Compound & Symmetry & Functional & Result \\
\hline
Co$_7$RhNi$_2$ & P3m1, #156 & PBEsol+DMFT & electronic heat capacity coefficient 178.3 mJ/(mol K²) \\
Nb$_2$AgCo$_3$ & R$\bar{3}$m, #166 & PBEsol+DMFT & electronic heat capacity coefficient 28.128 mJ/(mol K²) \\
Hf$_3$PdPt$_2$In$_2$Al & Amm2, #38 & DFT (r2SCAN) & E above hull 1 meV atom⁻¹; cohesive energy E$_c$ 5.64 eV per atom; total density of states (TDOS) at E$_F$ 0.22 per eV per atom; unrenormalized Sommerfeld coefficient γ$_0$ 4.77 mJ/(mol K²); ρ 12.81 g/cm³; formation energy with SOC -0.872 eV per atom \\
Y$_5$ScIr$_6$ & Cmmm, #65 & DFT (r2SCAN) & E above hull 24 meV atom⁻¹; cohesive energy E$_c$ 6.50 eV per atom; total density of states (TDOS) at E$_F$ 0.30 per eV per atom; unrenormalized Sommerfeld coefficient γ$_0$ 8.5 mJ/(mol K²); ρ 11.74 g/cm³; formation energy with SOC -0.854 eV per atom \\
BaMg$_7$Ag$_5$ & Imm2, #44 & DFT (r2SCAN) & E above hull 57 meV atom⁻¹; cohesive energy E$_c$ 2.32 eV per atom; total density of states (TDOS) at E$_F$ 0.45 per eV per atom; unrenormalized Sommerfeld coefficient γ$_0$ 13.9 mJ/(mol K²); ρ 4.99 g/cm³ \\
Ba$_5$Ca$_2$Nb$_3$O$_{15}$ & I4/m, #87 & DFT (r2SCAN) & E above hull 39 meV atom⁻¹; cohesive energy E$_c$ 6.19 eV per atom; total density of states (TDOS) at E$_F$ 0.30 per eV per atom; unrenormalized Sommerfeld coefficient γ$_0$ 17.5 mJ/(mol K²); ρ 5.67 g/cm³ \\
CaAg$_2$AlS$_4$ & I$\bar{4}$2m, #121 & DFT (r2SCAN) & E above hull 70 meV atom⁻¹; cohesive energy E$_c$ 3.93 eV per atom; total density of states (TDOS) at E$_F$ 0.39 per eV per atom; unrenormalized Sommerfeld coefficient γ$_0$ 7.36 mJ/(mol K²); ρ 4.10 g/cm³ \\
La$_5$InSn$_2$ & I4/mcm, #140 & DFT (r2SCAN) & E above hull 0.0 meV atom⁻¹; cohesive energy E$_c$ 4.32 eV per atom; total density of states (TDOS) at E$_F$ 0.64 per eV per atom; unrenormalized Sommerfeld coefficient γ$_0$ 12.16 mJ/(mol K²); ρ 6.57 g/cm³; formation energy with SOC -0.747 eV per atom \\
YPdP & Pnma, #62 & DFT (r2SCAN) & E above hull 8 meV atom⁻¹; cohesive energy E$_c$ 5.25 eV per atom; total density of states (TDOS) at E$_F$ 0.03 per eV per atom; unrenormalized Sommerfeld coefficient γ$_0$ 0.18 mJ/(mol K²); ρ 6.98 g/cm³ \\
TiNi3 & Fmmm & PBEsol+DMFT & electronic heat capacity coefficient 8.468 mJ/(mol K²) \\
Y$_3$ZnAl$_3$ & C2/m, #12 & DFT (r2SCAN) & E above hull 6 meV atom⁻¹; cohesive energy E$_c$ 4.01 eV per atom; total density of states (TDOS) at E$_F$ 0.48 per eV per atom; unrenormalized Sommerfeld coefficient γ$_0$ 7.98 mJ/(mol K²); ρ 4.21 g/cm³ \\
ZrTeS$_2$ & P2$_1$/m, #11 & r2SCAN+rVV10 & isochoric heat capacity C$_V$ at T = 50 K 24.4 J/(mol K); isochoric heat capacity C$_V$ at T = 100 K 55.2 J/(mol K); isochoric heat capacity C$_V$ at T = 200 K 83.2 J/(mol K); isochoric heat capacity C$_V$ at T = 298 K 91.6 J/(mol K); isochoric heat capacity C$_V$ at T = 600 K 97.6 J/(mol K); isochoric heat capacity C$_V$ at T = 1000 K 98.8 J/(mol K) \\